Calculations on Lu2MgWO6 in No. 1 with HSE yield a calculated direct band gap of 1.84 eV.
Calculations on chalcopyrite-type CuPN2(110)/rhombohedral MoS2(0001) with r²SCAN+rVV10 with HSE06 band edges yield a valence-band edge of the film above that of the substrate of -0.117 eV and a conduction-band edge of the film above that of the substrate of 1.76 eV.
With mBEEF, we obtain for CuSn2 in Fm-3m a formation energy of 0.0 eV atom⁻¹.
With PBE0, we obtain for a complex of C replacing N and C replacing N in β-silicon nitride a pairing energy (isolated defects minus complex) for C_N^{0} + C_N^{0} → (C_N-C_N)^{0} of 2.15 eV and a pairing energy (isolated defects minus complex) for C_N^{-} + C_N^{-} → (C_N-C_N)^{2-} of -0.52 eV.
Calculations on TlAg2SrCl8 in No. 10 with r²SCAN+rVV10 yield an atomic volume of 27 Å³ per atom.
With r²SCAN, we obtain for VMnCo2 in No. 123 a net magnetic moment μ of 1.0 μB per atom.
With AM05, we obtain for Sn2Ge3S2Te3 in No. 8 (under uniaxial strain of +1% in the [100] direction, other dimensions fixed) a calculated minimum direct band gap of 0.497 eV.
Calculations on an O vacancy in M-type lutetium tantalate (at (0.25, 0.47, 0.22), Wyckoff 8f, defect E_form minimized over allowed chemical potentials) with r²SCAN with HSE06 band edges yield a formation energy for EF in the middle of the band gap of 0.09 eV.
Calculations on Ba2CaC6O6N6 in No. 148 (temp. 300 K) with r²SCAN yield a frequency ω at which the normalized cumulative κL of 100 nm grains reaches 50% of 64 1/cm and a frequency ω at which the normalized cumulative κL of 100 nm grains reaches 90% of 162 1/cm.
Calculations on rhombohedral Sb in R-3m with B3LYP (remark: it relaxed far from the starting structure) yield a lattice parameter along the a axis of 4.190 Å and a cell parameter along the c axis of 29.729 Å. As measured, Sb (R-3m) has a = 4.299, c = 11.251 Å (A7, 293 K).
Calculations on body-centered tetragonal In(101) on top of cubic ZnGa2O4(111) with r²SCAN+rVV10 yield a minimum distance across the interface d_min of 2.23 Å and a dipole potential step across the interface of 1.18 eV.
With r²SCAN, we obtain for Fr2NbSeCl5 in I4mm (+3% uniaxial strain along [001], other dimensions held) (remark: without LO-TO splitting) a highest-frequency Γ mode without LO–TO splitting of 337 1/cm.